Simulation summary

At the DFT (PBE) level, Mg4V4B6O5 (R-3m) shows a crystal density of 4.45 g/cc, an E_compound − E_competing phases of 126 meV per atom, a cohesive energy of 5.88 eV per atom and a DOS at EF of 0.39 per eV per atom. According to DFT (r2SCAN), the sodium manganese phosphide NaMnP (P4/nmm) has a crystal density of 3.22 g/cc and a cohesive energy of 3.28 eV per atom. When NaMnP (P4/nmm) is measured, the density is 3.13 g/cm³ (Cu2Sb type, measured density). At the DFT (r2SCAN) level, β-BIBO (P21/c) (nonmagnetic calculation) shows a crystal density of 5.17 g/cc and a cohesive energy of 5.98 eV per atom. Experiment gives BiB3O6 (C2) a density of 4.8969 g/cm³ (single crystal). At the DFT (r2SCAN) level, Hf3Ir3GeSi2 (P-62m) shows a crystal density of 14.37 g/cc, an E_compound − E_competing phases of 34 meV per atom, a cohesive energy of 7.00 eV per atom and a DOS at EF of 0.42 per eV per atom. According to DFT (r2SCAN), the silver titanium fluoride AgTiF6 (P21/c) has a crystal density of 4.17 g/cc, an E_compound − E_competing phases of 69 meV per atom, a cohesive energy of 4.30 eV per atom and a DOS at EF of 0.19 per eV per atom. According to DFT (r2SCAN), Ba5Zn2Al3Pb intermetallic (P-6m2) has a crystal density of 5.14 g/cc, an E_compound − E_competing phases of -11 meV per atom, a cohesive energy of 2.85 eV per atom and a DOS at EF of 0.20 per eV per atom. According to DFT (PBE), the lithium manganese sulfide Li2MnS2 (Ibam) has a crystal density of 2.64 g/cc and a cohesive energy of 3.69 eV per atom. At the r²SCAN+rVV10 level, the thallium tantalum oxide Tl3TaO4 (Imm2) shows a crystal density of 8.69 g/cc, an E_compound − E_competing phases of 65 meV per atom and a cohesive energy of 5.12 eV per atom.